Simulation summary

## InAl2B2As5 in R3m, (11-20) surface, 7.6 Å film
r2SCAN+D3(BJ) results
surface ionization energy: 5.3 eV

## ZnGaON(110) surface in Pmc2_1, ZnGaON termination above ZnGaON, from the bulk band edges
r2SCAN meta-GGA results
surface ionization energy: 6.1 eV

## α-Si3N4 in P31c, (11-20) surface, ending in half a plane of N over Si, from the bulk band edges
r2SCAN meta-GGA results
surface ionization energy: 8.2 eV

## Hf4PtS10 in C2/m, 2D sheet, 2-layer
vdW-DF-C09 results
surface ionization energy: 6.3 eV

## KAsF6(11-20) surface in R-3m, 2 F termination above KAsF2, from the bulk band edges
r2SCAN meta-GGA results
surface ionization energy: 10.0 eV

## Na3BS3(001) surface in C2/c, a half-occupied layer of Na termination above BS3, from the bulk band edges
HSE06 hybrid DFT results
surface ionization energy: 4.5 eV

## AgCd2AlSe4 in I-42m, (100) surface, 12.0 Å film
r2SCAN meta-GGA results
surface ionization energy: 6.2 eV

## La3ScO6(11-20) surface in R-3, a half-occupied layer of La termination above O, from the bulk band edges
HSE06 hybrid DFT results
surface ionization energy: 3.9 eV

## C10H20CaN2O8S2 in P-1, (100) surface, ending in O over H (out of OH), half a plane of H, S, C, H, O (out of OH), 2 H, O, C and H, from the bulk band edges
HSE06 hybrid DFT results
surface ionization energy: 8.8 eV

## SrV(AsO4)2 in C2/m, (001) surface, ending in half a plane of Sr over O, from the bulk band edges
r2SCAN+U results
surface ionization energy: 4.6 eV

## Hg4Ge23(110) surface in Pm-3n
r2SCAN meta-GGA results
surface ionization energy: 5.0 eV

## MnHP2O7(001) surface in P2_1/c, Mn termination above HO4, from the bulk band edges
r2SCAN+U results
surface ionization energy: 8.1 eV

## KNd2CuS4(130) surface in Cmcm, a half-occupied layer of Cu termination above K, from the bulk band edges
r2SCAN meta-GGA results
remark: 4f levels left out
surface ionization energy: 4.3 eV

## KNH2SO3(011) surface in Pbcm, H termination above N, H (out of HO), O (out of HO), O, S, O and 2 K, from the bulk band edges
r2SCAN meta-GGA results
surface ionization energy: 6.3 eV

## K3As(10-11) surface in P6_3/mmc, K termination above 2 K, from the bulk band edges
HSE06 hybrid DFT results
surface ionization energy: 2.2 eV

## Li3As in P63/mmc, (10-11) surface, ending in Li over 2 Li, from the bulk band edges
r2SCAN meta-GGA results
surface ionization energy: 3.0 eV